Calculated properties

According to vdW-DF3-opt2, tantalum oxide dichloride (C2/m, no. 12) has a total magnetic moment of 0.00 μB/formula unit.

According to r²SCAN+rVV10, Al2HfSe5 (Pnma, no. 62) has a total magnetic moment of 0.00 μB/formula unit.

At the DFT-r2SCAN level, YSc(BO3)2 (C2, no. 5) shows a total magnetic moment of 0.00 μB/formula unit.

At the DFT-PBE level, TmFe2Si2 (I4/mmm, no. 139) (remark: 4f moments left out) shows a total magnetic moment of 0.00 μB/formula unit.